{"formula": "HfIn3Zr5", "sg": "#193", "xc": "r²SCAN", "first-neighbor distance r(Zr–In) [Å]": 2.91, "Hf–Hf nearest-neighbor distance [Å]": 3.02, "Zr–Zr nearest-neighbor distance [Å]": 3.02}
{"formula": "CsF4Hg", "sg": "#15", "xc": "r²SCAN", "first-neighbor distance r(Hg–F) [Å]": 2.04, "first-neighbor distance r(Cs–F) [Å]": 2.94}
{"formula": "CaCu2Ga3", "sg": "#191", "xc": "r²SCAN", "first-neighbor distance r(Cu–Ga) [Å]": 2.54, "first-neighbor distance r(Ca–Cu) [Å]": 3.07}
{"formula": "RbAmGeS4", "sg": "P21", "xc": "r²SCAN+rVV10", "first-neighbor distance r(Ge–S) [Å]": 2.19, "first-neighbor distance r(Am–S) [Å]": 2.83, "first-neighbor distance r(Rb–S) [Å]": 3.30}
{"formula": "Mg4RuGa5", "sg": "I4mm", "xc": "r²SCAN", "first-neighbor distance r(Ru–Ga) [Å]": 2.30, "first-neighbor distance r(Mg–Ga) [Å]": 2.85}
{"formula": "Hf6In5Zn", "sg": "#65", "xc": "r²SCAN", "first-neighbor distance r(Hf–In) [Å]": 3.00, "first-neighbor distance r(Hf–Zn) [Å]": 3.04, "first-neighbor distance r(Zn–In) [Å]": 3.04, "In–In nearest-neighbor distance [Å]": 3.08}
{"formula": "Na4LiCoF8", "sg": "Cmmm", "xc": "r²SCAN+U", "first-neighbor distance r(Co–F) [Å]": 1.91, "first-neighbor distance r(Li–F) [Å]": 1.92, "first-neighbor distance r(Na–F) [Å]": 2.25}
{"formula": "AuCaPd2", "sg": "#123", "xc": "r²SCAN", "first-neighbor distance r(Ca–Pd) [Å]": 2.90, "first-neighbor distance r(Pd–Au) [Å]": 2.90}
{"formula": "SrMgSn2Se4", "sg": "P2/m", "xc": "r²SCAN+rVV10", "first-neighbor distance r(Mg–Se) [Å]": 2.86, "first-neighbor distance r(Sn–Se) [Å]": 2.95, "first-neighbor distance r(Sr–Se) [Å]": 3.02}
{"formula": "IrLa2Y", "sg": "#62", "xc": "r²SCAN", "first-neighbor distance r(Y–Ir) [Å]": 2.82, "first-neighbor distance r(La–Ir) [Å]": 2.94}
{"formula": "Br4Cu2KTl", "sg": "#23", "xc": "r²SCAN+rVV10", "first-neighbor distance r(Cu–Br) [Å]": 2.26, "first-neighbor distance r(K–Br) [Å]": 3.26, "first-neighbor distance r(Tl–Br) [Å]": 3.30}
{"formula": "AgCu2F6", "sg": "#14", "xc": "r²SCAN", "first-neighbor distance r(Cu–F) [Å]": 1.89, "first-neighbor distance r(Ag–F) [Å]": 2.09}